Computed values

r2SCAN gives ruthenium hafnium germanide (Ru₂HfGe) (#225) a total spin moment per formula unit of 0.00 μB.
PBEsol+SOC gives C14H24N2NiO15P4 (C2/c) (remark: another spin order may be lower) a total spin moment per formula unit of 2.00 μB.
r2SCAN+rVV10 gives lead tin oxide (PbSn₂O₆) (#162) a total spin moment per formula unit of 0.00 μB.
v2-sregTM gives intermetallic FePt₂Ga (#139) a total spin moment per formula unit of 3.32 μB.
r2SCAN gives strontium calcium silicide (SrCa₄Si₂) (#55) a total spin moment per formula unit of 0.00 μB.
optB88-vdW predicts that orthorhombic PdSe2 (Pbca) has a total spin moment per formula unit of 0.00 μB.
r2SCAN+rVV10 gives Sr₅P₂O₂ (#123) a total spin moment per formula unit of 0.00 μB.
PBEsol predicts that barium platinum phosphide (BaPt₃P) (#107) has a total spin moment per formula unit of 0.00 μB.
PBEsol predicts that indium bismuth arsenide (In₈BiAs₇) (#216) has a total spin moment per formula unit of 0.00 μB.
r2SCAN gives mercury indium niobium oxide (Hg₂InNbO₆) (#148) a total spin moment per formula unit of 0.00 μB.
r2SCAN+rVV10 gives indium chromium telluride (InCr₂Te₄) (#227) a total spin moment per formula unit of 6.8 μB.
r2SCAN predicts that molybdenum manganese sulfide (MoMn₃S₄) (#215) (remark: doubtful; another spin order may be lower) has a total spin moment per formula unit of 11.00 μB.
r2SCAN+U+rVV10 gives V₂O₃F (#63) a total spin moment per formula unit of 3.0 μB.
HSEsol predicts that Ge4TeSe3 (Pmn21) has a total spin moment per formula unit of 0.00 μB.
HSE06 predicts that lead manganese sulfide (PbMnS₃) (#186) (remark: another spin order may be lower) has a total spin moment per formula unit of 3.01 μB.
r2SCAN predicts that intermetallic Tb₄FeGa₁₂ (#229) (remark: 4f moments left out) has a total spin moment per formula unit of 1.88 μB.